{"compound": "Cu9Al4 with 5 of 16 Al atoms replaced by Sb", "method": "r2SCAN meta-GGA", "remark": "it fails the test of stability", "volume change on formation from the elements [%]": -6.67, "ΔHf [eV/atom]": -0.0787, "ΔE vs. competing phases [eV/atom]": 0.0922}
{"compound": "WCo5", "space_group": "No. 65", "system": "-1.2% biaxial strain parallel to (001)", "method": "PBEsol+DMFT", "electronic specific heat coefficient [mJ/(mol K²)]": 33.102}
{"compound": "La3MgO", "space_group": "No. 65", "method": "r2SCAN+rVV10", "ΔE_hull [meV per atom]": 52, "cohesive energy of the solid [eV per atom]": 4.75, "total DOS at the Fermi energy [per eV per atom]": 0.78, "bare Sommerfeld coefficient [mJ/(mol K²)]": 9.15, "theoretical density [g/cm3]": 5.63}
{"compound": "TiCo3Ga2", "space_group": "No. 164", "method": "r2SCAN meta-GGA", "ΔE_hull [meV per atom]": 8, "cohesive energy of the solid [eV per atom]": 4.48, "total DOS at the Fermi energy [per eV per atom]": 0.25, "bare Sommerfeld coefficient [mJ/(mol K²)]": 3.60, "theoretical density [g/cm3]": 8.33}
{"compound": "CaGa2Bi2", "space_group": "No. 166", "method": "r2SCAN+rVV10", "ΔE_hull [meV per atom]": 42, "cohesive energy of the solid [eV per atom]": 3.04, "total DOS at the Fermi energy [per eV per atom]": 0.05, "bare Sommerfeld coefficient [mJ/(mol K²)]": 0.60, "theoretical density [g/cm3]": 6.73, "formation energy E_f calculated with spin–orbit coupling (SOC) [eV per atom]": -0.346}
{"compound": "Ba2PdCuN", "space_group": "No. 123", "method": "r2SCAN meta-GGA", "ΔE_hull [meV per atom]": 88, "cohesive energy of the solid [eV per atom]": 3.81, "total DOS at the Fermi energy [per eV per atom]": 0.18, "bare Sommerfeld coefficient [mJ/(mol K²)]": 2.10, "theoretical density [g/cm3]": 6.46}
{"compound": "orthorhombic GeS2", "space_group": "No. 43", "method": "r2SCAN+rVV10, harmonic, at constant volume", "molar heat capacity at constant volume at 298 K (harmonic, r²SCAN) [J/(mol K)]": 65.4, "expt.": "GeS2 (phase not stated): heat capacity 15.702 cal/(mol K) (298 K)"}
{"compound": "Sc3RhGa2AlSn2", "space_group": "Amm2", "method": "r2SCAN meta-GGA", "ΔE_hull [meV per atom]": 60, "cohesive energy of the solid [eV per atom]": 4.42, "total DOS at the Fermi energy [per eV per atom]": 0.29, "bare Sommerfeld coefficient [mJ/(mol K²)]": 6.21, "theoretical density [g/cm3]": 6.11, "formation energy E_f calculated with spin–orbit coupling (SOC) [eV per atom]": -0.717}
{"compound": "Ta4CuGa", "space_group": "No. 97", "method": "r2SCAN meta-GGA", "ΔE_hull [meV per atom]": 3, "cohesive energy of the solid [eV per atom]": 6.58, "total DOS at the Fermi energy [per eV per atom]": 0.55, "bare Sommerfeld coefficient [mJ/(mol K²)]": 7.80, "theoretical density [g/cm3]": 14.52, "formation energy E_f calculated with spin–orbit coupling (SOC) [eV per atom]": -0.159}
{"compound": "MgCo3Al2", "space_group": "No. 123", "method": "PBEsol+DMFT", "electronic specific heat coefficient [mJ/(mol K²)]": 7.032}
{"compound": "Y2CoMnO6", "space_group": "No. 14", "method": "r2SCAN+U", "isochoric heat capacity CV at T = 50 K [J/(mol K)]": 21, "isochoric heat capacity CV at T = 100 K [J/(mol K)]": 71, "isochoric heat capacity CV at T = 200 K [J/(mol K)]": 152, "isochoric heat capacity CV at T = 298 K [J/(mol K)]": 194, "isochoric heat capacity CV at T = 600 K [J/(mol K)]": 233, "isochoric heat capacity CV at T = 1000 K [J/(mol K)]": 243}
{"compound": "ZrWCoSi2", "space_group": "No. 22", "method": "PBEsol+DMFT", "electronic specific heat coefficient [mJ/(mol K²)]": 23.790}
{"compound": "Y2CuAl2", "space_group": "C2/m", "method": "r2SCAN meta-GGA", "ΔE_hull [meV per atom]": 32, "cohesive energy of the solid [eV per atom]": 4.31, "total DOS at the Fermi energy [per eV per atom]": 0.55, "bare Sommerfeld coefficient [mJ/(mol K²)]": 6.40, "theoretical density [g/cm3]": 4.52}
{"compound": "Ge14Te73Se13 glass", "method": "r2SCAN+rVV10", "remark": "a learned potential made the glass", "vibrational entropy at 300 K [k_B per atom]": 5.85, "zero-point energy [meV per atom]": 19.4}
{"compound": "MgMnO(PO4)", "space_group": "No. 9", "method": "r2SCAN+U", "S_vib at 50 K [J/(mol K)]": 5.6, "S_vib at 100 K [J/(mol K)]": 26.4, "S_vib at 200 K [J/(mol K)]": 78.4, "S_vib at 298 K [J/(mol K)]": 125.6, "S_vib at 600 K [J/(mol K)]": 235.2, "S_vib at 1000 K [J/(mol K)]": 328.8}
{"compound": "RbMnP", "space_group": "No. 129", "method": "r2SCAN+rVV10", "isochoric heat capacity CV at T = 50 K [J/(mol K)]": 24.3, "isochoric heat capacity CV at T = 100 K [J/(mol K)]": 48.0, "isochoric heat capacity CV at T = 200 K [J/(mol K)]": 65.4, "isochoric heat capacity CV at T = 298 K [J/(mol K)]": 70.2, "isochoric heat capacity CV at T = 600 K [J/(mol K)]": 73.5, "isochoric heat capacity CV at T = 1000 K [J/(mol K)]": 74.4}